r2SCAN+rVV10 run on Ta2O5 (100) (C2/c) deposited on RbAgO (101) (I4/mmm) finished: W_sep = 0.850 J/m2, closest atomic contact across the interface = 1.93 Å, interface dipole potential = 2.91 eV
DFT-PBEsol run on As1 In6 P5 in C222, #21 finished: compression modulus = 65 GPa
isotropic Eliashberg theory in r2SCAN run on B6 C6 Na5 in P-31m, #162, spin-orbit: if heavy finished: isotropic Eliashberg Tc = 51.1 K
DFT (r2SCAN) run on CoIrPt14 in Amm2, 193Ir Mössbauer spectrum finished: Ir Mössbauer shift δ (w.r.t. Ir metal) = -0.48 mm/s
hybrid DFT (HSE06) run on SrMn2F6 in P-31m, neutral F interstitial, 27-atom cell finished: theoretical largest energy gap near the Fermi level = 4.198 eV, total magnetic moment per cell = 29 Bohr magnetons, largest local magnetic moment (spin contribution) = 4.484 Bohr magnetons
DFT (r2SCAN) run on Ir1 La1 Pd1 in Imma, #74 finished: elastic stiffness constant C44 = 63.7 GPa, elastic stiffness constant C55 = 57.6 GPa, elastic stiffness constant C66 = 34.3 GPa
r2SCAN+rVV10 run on Li2 Rb2 Te4 Zr1 in C222, #21 finished: elastic stiffness constant C44 = 7.2 GPa, elastic stiffness constant C55 = 9.4 GPa, elastic stiffness constant C66 = 7.9 GPa
r2SCAN+rVV10 run on In3 Mg1 in I4/mmm, #139 finished: volume = 24 Å³ per atom
r2SCAN+U run on B6 Fe1 O18 Sr6 Y1 in R-3, #148, at 300 K finished: 50% thermal conductivity accumulation frequency = 54 cm-1, 90% thermal conductivity accumulation frequency = 148 cm-1
DFT (r2SCAN) run on Ca2 Ga1 Pd2 in Immm, #71 finished: modulus of the palladium nuclear quadrupole coupling e²Qq/h = 176 MHz, highest NQR transition frequency for Pd = 48.7 MHz, EFG Vzz (Ga) = 7.77 ×10²¹ V/m², Ga-site field-gradient asymmetry parameter = 0.50, modulus of the gallium nuclear quadrupole coupling e²Qq/h = 32.1 MHz, highest NQR transition frequency for Ga = 16.7 MHz
the study of adsorption in HSE06 (starting from r2SCAN's structures) run on P1 Se1 Th1(001) surface in P4/nmm, #129 finished: ΔE_H* (HSE06) = 1.20 eV
r2SCAN+rVV10 run on Ba2GaPbN in P21/m (remark: without scattering by electrons; metallic, and in good metals electrons carry most of the heat; the lattice part leaves out scattering by electrons, so may be too high) finished: κL along a at room temperature (BTE, r2SCAN) = 1.46 W/m·K, b-axis lattice thermal conductivity at room temperature from the Boltzmann transport equation with r2SCAN = 2.07 W/m·K, lattice contribution to the c-axis thermal conductivity at room temperature from Boltzmann transport theory at the r2SCAN level = 1.11 W/m·K, isotope-pure κph at room temperature, averaged over directions (BTE, r2SCAN) = 1.58 W/m·K, largest principal value of the r2SCAN BTE lattice thermal conductivity tensor at room temperature = 2.07 W/m·K
r2SCAN+U shifted to the HSE06 gap run on CrP2O7 in P21/c finished: long-wavelength index of refraction = 1.92, high-frequency relative permittivity = 3.70, refractive index at 589 nm = 2.15, zero-frequency electronic birefringence Δn(0) = 0.120, Δn at 589 nm = 0.236, photon energy at which the direct absorption coefficient reaches 1 μm⁻¹ = 2.33 eV
r2SCAN with HSE06 band edges run on Y2Si2O7 in P21/m, Mg on Y's site (remark: further charges may be stable) finished: number of unpaired electrons in the 0 charge state = 1, number of unpaired electrons in the -1 charge state = 0.00
r2SCAN+rVV10 run on wurtzite AlP in P63mc, (10-13) surface finished: surface energy σ = 1.3 J/m2
DFT (r2SCAN) run on YCuMnGe2 in I-4m2, neutral Ge vacancy, 25-atom cell finished: electronic density of states near the Fermi level (within about 0.4 eV) = 0.391 states/eV per atom, spin polarization P close to the Fermi level = -21.43 %, total magnetic moment per cell = 20.21 Bohr magnetons, largest local magnetic moment (spin contribution) = 4.056 Bohr magnetons
HSE12 run on ZnWO4, (001) film, about 8 Å thick ({101} on the underlying tetragonal axes) finished: ionization potential (IP) = 8.5 eV
hybrid DFT (HSE06) run on ThSi2-type yttrium disilicide in I41/amd, #141, +3.6% biaxial strain in the (001) plane (remark: doubtful) finished: energy relative to the unstrained structure = 9.117 meV per atom
r2SCAN+rVV10 run on C18H16BrS8 in P-1, #2 finished: absorptive part of the interband relative permittivity at 0.5 eV = 0.87, absorptive part of the interband relative permittivity at 0.75 eV = 0.83, absorptive part of the interband relative permittivity at 1 eV = 0.01, absorptive part of the interband relative permittivity at 1.25 eV = 0.00, absorptive part of the interband relative permittivity at 1.5 eV = 0.00, absorptive part of the interband relative permittivity at 2 eV = 1.2
r2SCAN+SOC run on Hf1 In1 Pd6 in P4/mmm, #123, neutral In antisite on the Pd site (next to 4 In and 8 Pd), 32-atom cell, from the pure elements finished: formation enthalpy = 0.0 eV
r2SCAN+rVV10 run on R-3m PdCoO2(01-12) on P21/c Bi2O3(010) finished: closest atomic contact across the interface = 1.99 Å, interface dipole potential = 1.20 eV
DFT (r2SCAN) run on Ca2Cu4Ga5 in Immm finished: Re εr at 633 nm wavelength = -6.1, imaginary relative permittivity (2nk) at 633 nm = 19
DFT (r2SCAN) run on HoNbO4 in C2/c finished: max. phonon frequency = 845 cm-1, highest LO phonon frequency at Γ = 845 cm-1, phonon band center = 365 cm-1, TD derived from the average phonon frequency = 699 K, maximum phonon gap width Δω_max = 34 cm-1, vibrational zero-point energy = 67.8 meV per atom
DFT (r2SCAN) run on Cu2 Pd3 Pt1 in Cmmm, #65 finished: theoretical electronic band gap = 0.0 eV